{"formula": "o-HfO₂", "sg": "Pca2₁, orthorhombic", "case": "magnesium-on-hafnium substitution paired with a magnesium-on-hafnium substitution", "xc": "DFT-HSE06", "remark": "the host may rearrange around Mg_Hf–Mg_Hf(0); the host may rearrange around Mg_Hf(0)", "binding energy E_b ((Mg_{Hf}-Mg_{Hf})⁰ formed from Mg_{Hf}⁰ + Mg_{Hf}⁰, positive = bound) [eV]": 1.49}